Calculated properties

r2SCAN+rVV10 predicts that the (010) surface of BPS4 (I222) (ending in 2 S over BP, from the bulk band edges) has a conduction band minimum below the vacuum level of 3.9 eV. HSE predicts that CuInSSe(011) surface (I212121) (top layer Cu, then S, from the bulk band edges) has a conduction band minimum below the vacuum level of 4.8 eV.